DFT results

| Compound | Space group | System | Method | Remark | Result |
|---|---|---|---|---|---|
| wurtz-stannite Ag2CdGeS4 | - | - | r²SCAN | - | Frohlich binding (hole) 31 meV; Frohlich binding (electron) 14 meV |
| SrP8N14 | Cmcm | - | r²SCAN | - | electron mass (along c) 0.49 m_e; electron mass (along b) 1.3 m_e; electron mass (along a) 2.0 m_e |
| BaLaPd10 | Pmmm | - | r²SCAN | - | absorption of a small sphere in water (400 to 700 nm) 16 μm²/μm³; absorption of a small sphere in water (700 to 1350 nm) 5.0 μm²/μm³ |
| Ti4GeC2Bi | P-6m2 | - | r²SCAN | - | mean Bader charge (Ti) 1.51 e; mean Bader charge (Ge) -1.04 e; mean Bader charge (C) -2.11 e; mean Bader charge (Bi) -0.78 e |
| Zn5S2Se2Te | R3m | -1.5% (10-10) biaxial strain | MACE-MPA-0 (machine-learned potential) | - | lowest optical phonon at the zone centre (negative if imaginary) 30.34 cm⁻¹ |
| KFe4Sb12 | Im-3 | double counting: fixed, kelvin: 600 | PBEsol+DMFT at 600 K with a fixed double counting | - | magnetic ions' share of the states at the poorer edge of the gap by DMFT, taken as 0 if there is no gap or a wide band sets it 0.00 % |
| LiAsO3 | C2/c | - | G0W0 with spin-orbit coupling | - | calculated band gap 7.0 eV |
| chalcopyrite LiAlTe2 | - | - | B3LYP | - | calculated least direct gap 3.63 eV; calculated band gap with spin-orbit coupling 3.36 eV; density 3.85 g/cm³; energy above competing phases -63 meV/atom |
| K6NbAs3O | P213 | neutral O vacancy (V_O), μ_O at the O-rich limit | r2SCAN+rVV10 | - | unrelaxed formation energy 6.29 eV; change of net moment 0.0 μB |
| Sc3Si5/Si (110), with interfacial Ag | - | - | r2SCAN with HSE06 band edges | this method failed its lab check | electron barrier 0.57 eV; hole barrier 0.55 eV |
| ordered Mg0.25Cd0.75O | Cmmm | - | r²SCAN | - | electron Frohlich coupling 0.997; electron polaron binding 60 meV; electron polaron mass 0.23 m_e; mean longitudinal polar phonon 59 meV |
| Li2SrNiH8 | P-3m1 | - | r2SCAN shifted to the HSE06 gap | - | refractive index at long wavelengths 2.00; electronic permittivity 3.99; refractive index at 589 nm 2.09; birefringence at long wavelengths 0.031; birefringence at 589 nm 0.007; onset of direct absorption at 1 per μm 3.03 eV |
| Ba4Bi2S | I4/mmm | - | HSE | - | electronic permittivity 9.03; refractive index 3.00; birefringence 0.145; reflectance below the gap 0.251; electronic polarisability 53.8 Å³ per formula unit |
| SnAs2O7 | P21/c | - | r²SCAN | - | energy above hull 0.0 meV/atom; cohesive energy 4.35 eV/atom; density 4.51 g/cm³; formation energy with spin-orbit coupling -1.453 eV/atom |
| Zr2Ge | P4/nmm | - | r2SCAN-L | - | volume 20 Å³ per atom |
| TlCdI3 | Pnma | - | r2SCAN+rVV10 | - | field gradient Vzz (Tl) -1.19 ×10²¹ V/m²; field gradient's asymmetry (Tl) 0.09; field gradient Vzz (Cd) -2.62 ×10²¹ V/m²; field gradient's asymmetry (Cd) 0.63 |
| Rh2AgCu3 | P4/mmm | - | SOGGA11 | - | formation energy 0.1 eV per atom |
| YTa2Fe3 | P4/mmm | - | r2SCAN + spin-orbit coupling | - | orbital moments (spins along c, Ta) -0.004 μB; orbital moments (spins along a, Ta) -0.005 μB |
| CsLu(SeO4)2 | P-3 | - | r2SCAN shifted to the HSE06 gap | - | refractive index at 589 nm (across c) 1.64; refractive index at 589 nm (along c) 1.65 |
| a-Ge36Se64 (at.%) | - | - | r2SCAN with HSE06's shift | a learned potential made the glass; this method failed a lab check: Tauc gap, between like materials | calculated Tauc gap 1.451 eV |
| Y2Pd5Au | Pbam | - | r²SCAN | - | plasma frequency 3.97 eV; rms Fermi velocity 7.58 ×10⁵ m/s; resistivity times mean free path 24.9 ×10⁻¹⁶ Ω m²; lowest plasma frequency 3.43 eV; highest plasma frequency 4.27 eV; resistivity times mean free path along best axis 21.8 ×10⁻¹⁶ Ω m² |
| CrP2 | C2/m | (100) facet, 10.6 Å thin film | LDA | doubtful: it includes the strain energy of another functional's geometry | surface energy 1.8 J/m² |
| wolframite-type ZnWO4 | - | - | r²SCAN | - | hole hopping barrier 0.04 eV |
| Li4Fe3Sb(PO4)4 | P1 | - | r2SCAN+U | - | other spins edge below the valence band top 0.20 eV; other spins edge above the conduction band bottom 1.15 eV |
| Bi2TeS2 | R-3m | - | r2SCAN and r2SCAN+rVV10 | - | highest polar longitudinal frequency 246 cm-1 |
| Ag2CuPS4 | I-4 | - | r2SCAN shifted to the HSE06 gap | - | refractive index at long wavelengths 2.59; electronic permittivity 6.73; refractive index at 589 nm 2.81; birefringence at long wavelengths 0.032; birefringence at 589 nm 0.026; onset of direct absorption at 1 per μm 2.55 eV |
| CaYAsSe | R3m | - | r2SCAN+rVV10 and r2SCAN | signs depend on the cell's orientation | piezoelectric strain coefficient (d15) -2.3 pC/N; piezoelectric strain coefficient (d22) 0.5 pC/N; piezoelectric strain coefficient (d31) -0.3 pC/N; piezoelectric strain coefficient (d33) 0.8 pC/N |
| HgC4N3H5Cl2 | P21/m | - | r2SCAN+rVV10 | without LO-TO splitting | highest zone-center phonon 3528 cm⁻¹ |
| CuTe2I | P21/c | (10-2) surface, ending in CuI over Te, from the bulk band edges | HSE | - | surface electron affinity 4.5 eV |
| ScRh3B | Pm-3m | - | r²SCAN | - | shear modulus 104 GPa; Young's modulus 269 GPa |
| TiVTa2C4 | P2/m | - | PET-MAD-S 1.6 (machine-learned potential) | - | lowest optical phonon at the zone centre (negative if imaginary) 99.89 cm⁻¹ |
| a-HfO2–SiO2–Bi2O3 (72.4 mol% HfO2, 19.5 mol% SiO2, 8.1 mol% Bi2O3) | - | - | r2SCAN+rVV10 | a learned potential made the glass | electronic dielectric constant 4.12; static dielectric constant 18.1 |